First-principles data

Calculations on RbGaI3 (space group P21/c) with Boltzmann equation in r2SCAN yield a mean width of the phonons, as a share of their frequency, at 300 K by the Boltzmann equation in r2SCAN of 11.13 %.

With Boltzmann equation in r2SCAN+rVV10, we obtain for K2NpO4 (space group I4/mmm) a mean width of the phonons, as a share of their frequency, at 300 K by the Boltzmann equation in r2SCAN of 8.63 %.